Simulation summary

## Ge₂As₂Te₅ in P-3m1
r2SCAN+D4 results
net magnetic moment: 0.00 μB per formula unit

## RbAlTe2 in C2/c
DFT-PBE results
net moment: 0.00 μB/formula unit

## Ni₆Rh₃Sb₇Te₅ in P31m
DFT-r2SCAN results
M_tot per f.u.: 0.00 μB

## Rb₂W₃O₉(TeO₃) in P31c
DFT-r2SCAN results
magnetic moment per formula unit: 0.00 μB

## Tl₂Mg₁₅Be₁₅S₃₂ in P-4
r2SCANh results
magnetic moment per formula unit: 0.00 μB

## Pd₂Co₅NiGe₄ in Fmm2
MGGAC results
remark: another spin order may be lower
total magnetic moment per formula unit: 5.03 μB

## Si₁₅As₁₁ in P2/m
DFT-r2SCAN results
magnetic moment: 0.00 μB/formula unit

## aluminum(I) fluoride (AlF) in F-43m
DFT-r2SCAN results
total magnetic moment per formula unit: 0.00 μB

## Mg₂Hg₂Te₃I₂ in P-4m2
r2SCAN+rVV10 results
total magnetic moment: 0.00 μB/formula unit

## Mg₅Nb₃O₁₂ in R3c
DFT-PBEsol results
magnetic moment: 1.0 μB/formula unit

## Cs₄NiAs₂Cl₁₂ in R-3m
DFT (LDA) results
remark: another spin order may be lower
total spin moment: 2.00 μB per formula unit

## HfTeSe in P6₃mc
r2SCAN+rVV10 results
total spin moment per formula unit: 0.00 μB